compound & symmetry & method & remark & net magnetization [μB per atom] \\
\hline
Sc₄MnMgTe₈ & F4̄3m & r2SCAN meta-GGA & the magnetic order is undecided & 0.4 \\
Fr2LiPuBr6 & Fm-3m & r²SCAN+rVV10 & - & 0.5 \\
Ag7Sn & P-6m2 & r²SCAN+rVV10 & - & 0.0 \\
V₆Cu₁₁O₂₆ & P1̄ & r2SCAN meta-GGA & - & 0.0 \\